ZnFeNpO6 [P-31c] by r2SCAN+U → volume 11 Å³/atom
silver(I) hexafluorophosphate [Fm-3m], electrons by r2SCAN+SOC → highest power factor over relaxation time (300 K) 3.4 ×10¹⁰ W/(m K² s), highest power factor over relaxation time (600 K) 9.4 ×10¹⁰ W/(m K² s), highest power factor over relaxation time (900 K) 17 ×10¹⁰ W/(m K² s)
HfFe5 [F-43m], biaxially strained by +1% in the (001) plane by DFT-PBEsol → energy relative to the unstrained cell 1.986 meV/atom, mean in-plane stress, positive in tension 2.733 GPa
C19H18O3 [Cc] by r2SCAN+rVV10 → energy above hull 199 meV/atom, cohesive energy 5.06 eV/atom, density 1.37 g/cm³